DFT results

compound; space group; system; theory; average effective mass of holes with the HSE06 hybrid functional [m_e]
NaY2Mg2AsS4; C2/m; carriers: holes; HSE06 with spin-orbit coupling where it matters, averaged at 300 K, over all directions; 0.48
zinc-blende MgSe; F-43m; -; HSE06 with spin-orbit coupling where it matters, averaged at 300 K, over all directions; 1.39